Calculations on TiTa3Ir4 (space group P4/mmm) with r2SCAN yield an unscreened free-carrier plasma energy ħω_p of 6.11 eV, a lowest bare plasma energy over all polarisations of 5.02 eV, a position of the lowest plasmon resonance of 14.40 eV, a solar absorptance of an opaque sample of 41 %, a T<sub>lum</sub> (film thickness 10 nm) of 18 % and a width of the hyperbolic frequency range of 0.00 eV.